First-principles data

At the the study of a defect in HSE06 (with r²SCAN's lattice and size correction) level, Nb on La's site in cubic La2O3 (Ia-3) shows a depth of the defect donor level from the conduction band edge (HSE06 hybrid functional) of 0.87 eV, a HSE06 defect acceptor level above the VBM of 4.44 eV and a min(ET − EV, EC − ET) for the deepest defect level in HSE06 of 1.22 eV.
At the the study of a defect in HSE06 (with r²SCAN's lattice and size correction) level, a sulfur atom occupying a phosphorus lattice site (S_P) in α-SrGeP2O8 shows a depth of the defect donor level from the conduction band edge (HSE06 hybrid functional) of 1.89 eV, a HSE06 defect acceptor level above the VBM of 4.67 eV and a min(ET − EV, EC − ET) for the deepest defect level in HSE06 of 1.89 eV.
According to the study of a defect in HSE06 (with r²SCAN+rVV10's lattice and size correction), an iodine atom occupying an oxygen lattice site (I_O) in arsenolite (As4O6) (Fd-3m) has a depth of the defect donor level from the conduction band edge (HSE06 hybrid functional) of 2.58 eV, a HSE06 defect acceptor level above the VBM of 2.92 eV and a min(ET − EV, EC − ET) for the deepest defect level in HSE06 of 2.58 eV.